Computed values

P4_2/mnm TaO2(100)/R-3c AlF3(01-12) by r2SCAN+rVV10 (remark: this method failed a lab check: work of separation) → ideal work of separation (W_sep) 1.49 J/m2
R-3m PdCoO2(01-12)/Pm-3m BaSnO3(100) by r2SCAN+rVV10 (remark: this method failed a lab check: work of separation) → ideal work of separation (W_sep) 2.09 J/m2
Fm-3m Au(111)/Im-3m W(110), fit 4 by r2SCAN+rVV10 → ideal work of separation (W_sep) 3.99 J/m2, minimum interfacial distance 2.74 angstrom, interfacial contact potential 0.156 eV
I4/mmm In(101) on Fm-3m Fe3Al(100) by r2SCAN+rVV10 → ideal work of separation (W_sep) 2.59 J/m2, minimum interfacial distance 2.64 angstrom, interfacial contact potential -0.153 eV
Fm-3m Al(110)/P-1 Te3SeO8(001) by r2SCAN+rVV10 (remark: this method failed a lab check: work of separation) → ideal work of separation (W_sep) 0.671 J/m2
Fm-3m Pd(100)/I4/mcm Fe2B(101) by r2SCAN+rVV10 → ideal work of separation (W_sep) 4.08 J/m2, minimum interfacial distance 2.13 angstrom, interfacial contact potential 0.97 eV
I-42d AgGaSe2(101) on P-4m2 AlInAs2(100) [zincblende (110)] by r2SCAN+rVV10 → ideal work of separation (W_sep) 0.690 J/m2, minimum interfacial distance 2.42 angstrom, interface dipole potential step ΔV 0.220 eV
P-3m1 CaMg2N2(0001)/F-43m GaN(111)B, fit 3 by r2SCAN+rVV10 → ideal work of separation (W_sep) 2.72 J/m2, minimum interfacial distance 2.00 angstrom, interface dipole potential step ΔV -2.59 eV